DFT results

Compound; Symmetry; Theory; Remark; Result
lanthanum cobalt oxide; R-3c; PET-OMat-S (machine-learned potential); -; "volume of the conventional unit cell (hexagonal axes, Z = 6) 345.5 Å³; volume per atom 11.52 Å³"
Tl5Se2Br; I4/mcm; DFT (r2SCAN); -; "volume of the conventional unit cell 1002 Å³; number of formula units Z 4"
CuGeP2; I-42d; hybrid DFT (HSE06); -; "volume of the conventional unit cell (16 atoms) 300.1 Å³; volume per atom 18.76 Å³"
K5CuO2Te; P4/mmm; DFT-PBEsol; -; "volume of the conventional unit cell 253.8 Å³; number of formula units Z 1"
SrIrZn2; R3m; PET-OMat-S (machine-learned potential); -; "volume of the conventional unit cell (hexagonal axes) 273.5 Å³; number of atoms in the cell 12; volume per atom 22.79 Å³"
EuMg2H6; P4/mmm; DFT (r2SCAN); -; volume of the conventional unit cell (9 atoms) 110.5 Å³
Co2RhGa3; P4/mmm; DFT (r2SCAN); -; "volume of the conventional unit cell 73.80 Å³; number of atoms in the cell 6"
AgCuIn2; P-6m2; hybrid DFT (HSE06); -; "volume of the conventional unit cell (Z = 1) 78.30 Å³; volume per atom 19.58 Å³"
HfCo2Cu; P4/mmm; optPBE-vdW; -; volume of the conventional unit cell (Z = 1) 52.68 Å³
CaAl2Sb2; R-3m; N12; -; volume of the conventional unit cell (hexagonal axes, 15 atoms) 409.0 Å³
CoVO4; Cmmm; DFT (r2SCAN); -; "volume of the conventional unit cell 109.0 Å³; number of atoms in the cell 12"
KLaZr2O6; C2/m; DFT-PBEsol; -; volume of the conventional unit cell (20 atoms) 373.8 Å³
Ag8Al3; C2/m; DFT (r2SCAN); -; "volume of the conventional unit cell 364.6 Å³; number of atoms in the cell 22; volume per atom 16.57 Å³"
NaBi3; Pm-3m; WC; -; volume of the conventional unit cell (4 atoms) 120.2 Å³
In4TiO4; I-4; r²SCAN+rVV10; -; volume of the conventional unit cell (18 atoms) 336.1 Å³
Zr3TiSe8; Pmm2; DFT-PBEsol; -; "volume of the conventional unit cell 307.9 Å³; number of atoms in the cell 12"
SrSiTaVO8; P3; LDA+U; -; "volume of the conventional unit cell (Z = 1) 163.1 Å³; volume per atom 13.59 Å³"
Ti5Ni3Pd3Al; Imm2; DFT (r2SCAN); -; "volume of the conventional unit cell 341.8 Å³; number of atoms in the cell 24; volume per atom 14.24 Å³"
RbCrSe2; R3m; DFT (LDA); -; "volume of the conventional unit cell (hexagonal axes) 277.9 Å³; number of formula units Z 3; volume per atom 23.15 Å³"
Co5Pd4Ni; P3m1; EAM (force field); -; "volume of the conventional unit cell (Z = 1) 128.0 Å³; volume per atom 12.80 Å³"
Fe2CoAl; P4/mmm; MACE-MPA-0 (machine-learned potential); doubtful: it relaxed to a cell whose proportions differ from the given one's by over 8%; "volume of the conventional unit cell 47.65 Å³; number of atoms in the cell 4; volume per atom 11.91 Å³"
NdVAsO; P4/nmm; DFT (r2SCAN); -; "volume of the conventional unit cell (Z = 2) 145.0 Å³; volume per atom 18.13 Å³"
CuAsSe; Pnma; DFT (r2SCAN); -; "volume of the conventional unit cell 257.1 Å³; number of atoms in the cell 12; volume per atom 21.43 Å³"
Cu9O2(SeO3)4Cl6; C2/m; DFT (r2SCAN); -; "volume of the conventional unit cell (Z = 2) 1057 Å³; volume per atom 16.02 Å³"
Ba2ZrTiO6; Pmm2; MACE-MPA-0 (machine-learned potential); -; "volume of the conventional unit cell 145.0 Å³; number of formula units Z 1"
MgHgO10; C2/m; DFT-PBEsol; -; "volume of the conventional unit cell 268.2 Å³; number of formula units Z 2"
3R-MoSSe; -; optB88-vdW; -; "volume of the conventional unit cell (hexagonal axes, 9 atoms) 178.8 Å³; volume per atom 19.87 Å³"
cubic pyrochlore calcium pyrotantalate; -; DFT-PBEsol; -; "volume of the conventional unit cell (88 atoms) 1133 Å³; volume per atom 12.87 Å³"
CsRbLi2Se2; P4mm; DFT (r2SCAN); -; "volume of the conventional unit cell 167.9 Å³; number of atoms in the cell 6; volume per atom 27.99 Å³"
Li2MgCdP2; P-4m2; r²SCAN+rVV10; -; "volume of the conventional unit cell 109.1 Å³; number of atoms in the cell 6"
Sc3Ni2Cu; P-3m1; PET-OMAD-S (machine-learned potential); -; volume of the conventional unit cell (12 atoms) 187.4 Å³
titanium monoaluminide; P63/mmc; DFT (LDA); -; volume of the conventional unit cell (4 atoms) 63.08 Å³